Calculated properties

crystal & space group & theory & B0 [GPa] \\
\hline
tetragonal ordered Si₀.₅Ge₀.₅ & No. 82 & r2SCAN & 85 \\